Simulation summary

r2SCAN+rVV10 with HSE06 band edges gives a tin-on-indium substitution in chalcopyrite silver indium selenide (remark: further charges may be stable) an ε(+1/0) − Ev of 0.92 eV and an Ec − ε(+1/0) of 0.01 eV.
DFT (r2SCAN) gives Ca3PdPt2 (Cmmm) a CIE L* of 86, an a* value of 1, a yellowness (b*) of 10 and a colour coordinate C* (CIELAB) of 10.